Calculated properties

According to PET-MAD-S 1.6 (machine-learned potential), PbAlS₂F (space group #123) has a unit cell volume of 87.77 Å³ and a number of formula units Z of 1.

According to PET-OMat-S (machine-learned potential), ZrTi₂Co₆Sn₃ (space group #71) has a unit cell volume (Z = 2) of 350.1 Å³ and a volume per atom of 14.59 Å³.

According to GFN1-xTB (tight binding), Ti3O (space group R-3c) has a unit cell volume (hexagonal axes) of 336.0 Å³ and a number of formula units Z of 6.

According to r2SCAN+rVV10, Na₃TaS₂Se₂ (space group #42) has a unit cell volume of 768.6 Å³, a number of formula units Z of 4 and a volume per atom of 24.02 Å³.

According to r²SCAN, NdRhSb (space group #62) has a unit cell volume of 271.2 Å³ and a number of formula units Z of 4.

At the GGA-PBE level, orthorhombic LaRhO₃ shows a unit cell volume of 255.6 Å³ and a number of atoms in the cell of 20.

At the r2SCAN+rVV10 level, Nd4Ge2SeS (space group I-4m2) shows a unit cell volume of 425.8 Å³, a number of formula units Z of 2 and a volume per atom of 26.61 Å³.

At the r²SCAN level, Ag₂ZnSiSeS₃ (space group #8) shows a unit cell volume (16 atoms) of 344.3 Å³.